{"formula": "ordered Cd0.5Zn0.5Se0.875Te0.125", "sg": "Pmm2", "case": "+4.5% [001]/[100] shear strain", "xc": "r2SCAN", "computed band gap E_g [eV]": 1.07}
{"formula": "AgGaSTe", "sg": "I212121", "xc": "evGW@r2SCAN", "computed band gap E_g [eV]": 1.73}